First-principles data

Cu2AlS3 (space group Imm2), (011) surface, ending in half a plane of Cu over S and Cu by r²SCAN => electron work function 5.42 eV
tetragonal Cu7Ag (space group P4/mmm), (100) surface, terminated by half a layer of Cu over Cu3Ag by r²SCAN => electron work function 4.42 eV
tetragonal Si3C (space group P-4m2), (100) surface, terminated by half a layer of SiC over 2 Si by r²SCAN => electron work function 4.92 eV
Sc4PdAg3 (space group P4/mmm), (001) surface, ending in Sc over Pd by r²SCAN => electron work function 3.30 eV
TiRh8, (110) film, about 11 Å thick ({100} on the underlying cubic axes), with Ru for the outermost Rh by HISS => electron work function 4.64 eV
hexagonal BaAu2 (space group P6/mmm), (20-21) surface by r²SCAN => electron work function 3.23 eV
B82-Zr2Al (space group P63/mmc), (10-10) surface, ending in half a plane of Zr over ZrAl by r²SCAN => electron work function 3.52 eV
hexagonal Mg4PtPdGe2 (space group P-6m2), (11-20) surface, 10.9 Å thick layer by LDA => electron work function 4.31 eV